1. triclinic BaV8O21 (P-1): DFT-r2SCAN distance to the next valence band 0.03 eV
2. orthorhombic Nb2S2IBr (Imm2): r2SCAN+rVV10 distance to the next valence band 0.41 eV
3. monoclinic CsZrSe2F (P21/m): r2SCAN+rVV10 distance to the next valence band 0.07 eV
4. orthorhombic ordered In2Se0.5S2.5 (Pmmn): r2SCAN+rVV10 distance to the next valence band 0.04 eV
5. orthorhombic Na5InCl8 (Cmmm): r2SCAN+rVV10 distance to the next valence band 0.04 eV
6. trigonal TlCdSeCl (P3m1): r2SCAN+rVV10 distance to the next valence band 0.20 eV
7. monoclinic RaSi(PO4)2 (C2/m): DFT-r2SCAN distance to the next valence band 0.26 eV
8. FrYSe4 (P4/nbm): r2SCAN+rVV10 distance to the next valence band 0.73 eV
9. trigonal Nb3SBrCl6 (P3m1): r2SCAN+rVV10 distance to the next valence band 0.02 eV
10. cubic Cu6ZrWS8 (F-43m): DFT-r2SCAN distance to the next valence band 0.00 eV
11. monoclinic HfCl2F2 (P2/c): r2SCAN+rVV10 distance to the next valence band 0.00 eV
12. trigonal NaLiCdTe2 (P3m1): r2SCAN+rVV10 distance to the next valence band 0.00 eV
13. triclinic C6H7BrO4 (P-1): r2SCAN+rVV10 distance to the next valence band 0.00 eV
14. Tl2GeSe2S (C2/m): r2SCAN+rVV10 distance to the next valence band 0.04 eV
15. rhombohedral Li7SbO6 (R3): DFT-r2SCAN distance to the next valence band 0.00 eV
16. Se (P212121): r2SCAN+rVV10 distance to the next valence band 0.00 eV
17. CsHB2P2O9 (P21/c): DFT-r2SCAN distance to the next valence band 0.00 eV
18. tetragonal Tl2GaAlS4 (I-4): r2SCAN+rVV10 distance to the next valence band 0.50 eV
19. monoclinic LuCrO4Cl (C2/m): DFT-r2SCAN distance to the next valence band 0.34 eV
20. orthorhombic PbCuScSe3 (Cmcm): DFT-r2SCAN distance to the next valence band 0.10 eV
21. tetragonal Rb4Cd3Br10 (I4/mmm): r2SCAN+rVV10 distance to the next valence band 0.00 eV
22. RbK2Tl3Br6 (C2/m): r2SCAN+rVV10 distance to the next valence band 0.06 eV
23. orthorhombic Ba2MgAsP (Cmc21): r2SCAN+rVV10 distance to the next valence band 0.08 eV
24. monoclinic Tl3YBi2Se6 (C2/m): r2SCAN+rVV10 distance to the next valence band 0.74 eV
25. thortveitite-type indium digermanate: DFT-r2SCAN distance to the next valence band 0.02 eV
26. trigonal InGaZrBr6 (P-31c): r2SCAN+rVV10 distance to the next valence band 0.00 eV
27. CoAuS2 (P63/mmc): DFT-r2SCAN distance to the next valence band 0.00 eV
28. monoclinic Sr6Mg7H26 (C2/m): DFT-r2SCAN distance to the next valence band 0.33 eV
29. tetragonal Rb2Na4Be2O5 (P42/mnm): DFT-r2SCAN distance to the next valence band 0.00 eV
30. triclinic In3AsSe6 (P-1): r2SCAN+rVV10 distance to the next valence band 0.35 eV
31. orthorhombic potassium triniobate (Cmcm): DFT-r2SCAN distance to the next valence band 0.00 eV
32. rhombohedral RbBiO3 (R-3): DFT-r2SCAN distance to the next valence band 0.00 eV